{"formula": "La2AsTe", "sg": "P63/mmc, #194", "xc": "r2SCAN meta-GGA", "conventional cell volume [Å³]": 257.9, "number of atoms in the cell": 8}
{"formula": "Mg2TeSe", "sg": "P4/mmm, #123", "xc": "PET-MAD-S 1.6 (machine-learned potential)", "conventional cell volume (4 atoms) [Å³]": 94.01}
{"formula": "Ga4Al3Sb4As3", "sg": "Imm2, #44", "xc": "HSE06 hybrid DFT", "conventional cell volume (28 atoms) [Å³]": 740.3}
{"formula": "ZrSnPtTe6", "sg": "Cm, #8", "xc": "vdW-DF-C09", "conventional cell volume [Å³]": 521.2, "number of formula units Z": 2}